{"compound": "cubic V3CdN", "space_group": "Pm-3m", "method": "DFT-PBEsol", "lowest zone-centre optic mode frequency (negative when imaginary) [1/cm]": 147.4}
{"compound": "sulvanite-type Cu3VSe4", "method": "DFT-PBEsol", "lowest zone-centre optic mode frequency (negative when imaginary) [1/cm]": 77.75, "refractive index difference ne − no": 0.000}
{"compound": "hexagonal Be", "space_group": "P63/mmc", "system": "pressurized to 2.5 GPa", "method": "DFT (r2SCAN)", "lowest zone-centre optic mode frequency (negative when imaginary) [1/cm]": 480.3, "e-ph resistivity at 300 K (I ∥ c) [uOhm cm]": 3.693, "electron-phonon coupling strength λ": 0.161, "lab value": "Be (P63/mmc) at ambient pressure: resistivity = 3.57 μΩ cm (along c, 298 K), electron–phonon coupling constant = 0.24 (recommended thermodynamic lambda)"}
{"compound": "vacancy-ordered double perovskite Cs2SnBr6", "method": "DFT-PBEsol", "lowest zone-centre optic mode frequency (negative when imaginary) [1/cm]": 30.24}
{"compound": "tetragonal TiAgAl2", "space_group": "P4/mmm", "method": "DFT-PBE", "lowest zone-centre optic mode frequency (negative when imaginary) [1/cm]": 142.6}
{"compound": "trigonal Pd2AuSbSn", "space_group": "P3m1", "method": "DFT-PBEsol", "lowest zone-centre optic mode frequency (negative when imaginary) [1/cm]": 50.19}
{"compound": "rhombohedral HfSiC2", "space_group": "R3m", "method": "DFT-PBEsol", "lowest zone-centre optic mode frequency (negative when imaginary) [1/cm]": 124.6}
{"compound": "CaF2-type PtAl2", "system": "pressurized to 3 GPa", "method": "EAM (force field)", "lowest zone-centre optic mode frequency (negative when imaginary) [1/cm]": 225.8}
{"compound": "Ruddlesden-Popper Ba2SnO4", "space_group": "I4/mmm", "system": "+0.8% [001] uniaxial strain", "method": "DFT-PBEsol", "lowest zone-centre optic mode frequency (negative when imaginary) [1/cm]": 85.44, "directionally averaged lattice thermal conductivity κL at 300 K [W/m-K]": 4.204, "κph(300 K) perpendicular to the c axis [W/m-K]": 4.602, "κL along the c axis at 300 K [W/m-K]": 3.406, "mean κ_lat of the monoisotopic crystal at T = 300 K [W/m-K]": 4.221}
{"compound": "trigonal TaWC", "space_group": "P3m1", "method": "DFT-PBEsol", "lowest zone-centre optic mode frequency (negative when imaginary) [1/cm]": 145.1, "basal-plane ρe-ph at 300 K [uOhm cm]": 11.74, "e-ph resistivity at 300 K (I ∥ c) [uOhm cm]": 9.012, "electron-phonon coupling strength λ": 0.326, "average distance an electron travels between collisions at 300 K [nm]": 10.70}
{"compound": "trigonal PtCuAl3", "space_group": "P3m1", "method": "SevenNet-0 (machine-learned potential)", "lowest zone-centre optic mode frequency (negative when imaginary) [1/cm]": 86.66}
{"compound": "RbO3I", "space_group": "R3m", "method": "DFT-PBEsol", "lowest zone-centre optic mode frequency (negative when imaginary) [1/cm]": 81.13}
{"compound": "zincblende CdTe", "system": "-2% [111] uniaxial strain", "method": "DFT-PBEsol", "lowest zone-centre optic mode frequency (negative when imaginary) [1/cm]": 143.4, "κph(300 K) perpendicular to the c axis [W/m-K]": 6.016, "κL along the c axis at 300 K [W/m-K]": 6.134, "lab value": "unstrained CdTe (F-43m): thermal conductivity = 6.2 W/(m K), thermal conductivity = 0.06 W/(cm K) (298 K, approximate value)"}
{"compound": "tetragonal HfTaC2", "space_group": "P4/nmm", "method": "MACE-MPA-0 (machine-learned potential)", "lowest zone-centre optic mode frequency (negative when imaginary) [1/cm]": 111.2}
{"compound": "D022 VAl3", "system": "-1.6% [110] uniaxial strain", "method": "MACE-MPA-0 (machine-learned potential)", "lowest zone-centre optic mode frequency (negative when imaginary) [1/cm]": 201.7}
{"compound": "zincblende GaP", "system": "-2% isotropic strain within the (111) plane", "method": "DFT-PBEsol", "lowest zone-centre optic mode frequency (negative when imaginary) [1/cm]": 366.0, "average ε∞": 10.46, "orientationally averaged refractive index in the long-wavelength limit": 3.234, "lab value": "unstrained GaP (F-43m): refractive index = 3.45 (at 560 nm); unstrained GaP (zincblende, F-43m): electronic permittivity = 9.11 (300 K, derived from refractive index data)"}
{"compound": "trigonal BeZnSeTe", "space_group": "P3m1", "method": "DFT-PBEsol", "lowest zone-centre optic mode frequency (negative when imaginary) [1/cm]": 59.84, "average ε∞": 7.377, "directionally averaged lattice thermal conductivity κL at 300 K [W/m-K]": 21.07, "κph(300 K) perpendicular to the c axis [W/m-K]": 22.95, "κL along the c axis at 300 K [W/m-K]": 17.28, "mean κ_lat of the monoisotopic crystal at T = 300 K [W/m-K]": 23.23}
{"compound": "tetragonal TiCuAl", "space_group": "I4mm", "method": "DFT-PBEsol", "lowest zone-centre optic mode frequency (negative when imaginary) [1/cm]": 187.5, "basal-plane ρe-ph at 300 K [uOhm cm]": 24.76, "e-ph resistivity at 300 K (I ∥ c) [uOhm cm]": 20.16, "electron-phonon coupling strength λ": 0.261, "average distance an electron travels between collisions at 300 K [nm]": 6.270}
{"compound": "tetragonal RuIr", "space_group": "P4/mmm", "system": "lattice fixed to that of NbIr", "method": "PET-OMAD-S (machine-learned potential)", "lowest zone-centre optic mode frequency (negative when imaginary) [1/cm]": 83.71}
{"compound": "tetragonal CaPbZr2O6", "space_group": "I-42m", "method": "MACE-MPA-0 (machine-learned potential)", "lowest zone-centre optic mode frequency (negative when imaginary) [1/cm]": -131.8}
{"compound": "cubic IrCuAl", "space_group": "F-43m", "method": "PET-OMAD-S (machine-learned potential)", "lowest zone-centre optic mode frequency (negative when imaginary) [1/cm]": 190.4}
{"compound": "B3 ZnO", "system": "-1.2% isotropic strain within the (001) plane", "method": "PET-OMat-S+D3(BJ) (machine-learned potential)", "lowest zone-centre optic mode frequency (negative when imaginary) [1/cm]": 377.2, "directionally averaged lattice thermal conductivity κL at 300 K [W/m-K]": 54.38, "κph(300 K) perpendicular to the c axis [W/m-K]": 52.38, "κL along the c axis at 300 K [W/m-K]": 58.37, "mean κ_lat of the monoisotopic crystal at T = 300 K [W/m-K]": 60.91, "lab value": "unstrained ZnO (P63mc): thermal conductivity = 54 W/(m K) (single crystal, along c, 300 K); unstrained ZnO (hexagonal, P63mc): thermal conductivity = 54 W/(m K) (300 K, mean over crystal axes); unstrained ZnO (wurtzite, P63mc): thermal conductivity = 60 W/(m K) (in the basal plane)"}
{"compound": "tetragonal SrZn2Ge2", "space_group": "I4/mmm", "method": "DFT-PBEsol", "lowest zone-centre optic mode frequency (negative when imaginary) [1/cm]": -48.11}
{"compound": "cubic NiWMoAl", "space_group": "F-43m", "method": "SevenNet-l3i5 (machine-learned potential)", "lowest zone-centre optic mode frequency (negative when imaginary) [1/cm]": 69.69}
{"compound": "zincblende AlAs", "system": "+3% [001] uniaxial strain", "method": "GFN1-xTB (tight binding)", "lowest zone-centre optic mode frequency (negative when imaginary) [1/cm]": 331.0}
{"compound": "tetragonal RhIrAl2", "space_group": "P4/mmm", "method": "MACE-MPA-0 (machine-learned potential)", "lowest zone-centre optic mode frequency (negative when imaginary) [1/cm]": 107.5}
{"compound": "α-cristobalite SiO2", "method": "PET-OMAD-S (machine-learned potential)", "lowest zone-centre optic mode frequency (negative when imaginary) [1/cm]": 38.67}
{"compound": "rhombohedral ordered In0.5Al0.5N", "space_group": "R3m", "method": "DFT-PBEsol", "lowest zone-centre optic mode frequency (negative when imaginary) [1/cm]": 63.06, "directionally averaged lattice thermal conductivity κL at 300 K [W/m-K]": 53.41, "κph(300 K) perpendicular to the c axis [W/m-K]": 67.79, "mean κ_lat of the monoisotopic crystal at T = 300 K [W/m-K]": 53.71}
{"compound": "MoP", "space_group": "I41md", "method": "DFT-PBE", "lowest zone-centre optic mode frequency (negative when imaginary) [1/cm]": 146.6}
{"compound": "fluorite CdF2", "space_group": "Fm-3m", "method": "PET-OMat-S (machine-learned potential)", "lowest zone-centre optic mode frequency (negative when imaginary) [1/cm]": 197.2}
{"compound": "rutile OsO2", "method": "DFT-PBE", "lowest zone-centre optic mode frequency (negative when imaginary) [1/cm]": 151.7}
{"compound": "tetragonal ordered Sc0.25Ga0.5Al0.25N", "space_group": "P-42m", "method": "DFT-PBEsol", "lowest zone-centre optic mode frequency (negative when imaginary) [1/cm]": 181.0, "average ε∞": 6.004, "directionally averaged lattice thermal conductivity κL at 300 K [W/m-K]": 59.16, "κph(300 K) perpendicular to the c axis [W/m-K]": 62.30, "κL along the c axis at 300 K [W/m-K]": 52.87, "mean κ_lat of the monoisotopic crystal at T = 300 K [W/m-K]": 61.32}